r2SCAN meta-GGA run on In₄NP₃ (R3m) finished: unit cell volume (hexagonal axes, Z = 3) = 554.1 Å³
r²SCAN+U run on KTiTaO₅ (P2₁/m) finished: unit-cell volume = 243.8 Å³, number of formula units Z = 2
HISS run on Ca₂Pd₂CoNiP₄ (C222) finished: cell volume (Z = 2) = 312.4 Å³
r2SCAN meta-GGA run on MgTaInC (P6̄m2) finished: conventional cell volume (Z = 2) = 131.3 Å³, volume per atom = 16.42 Å³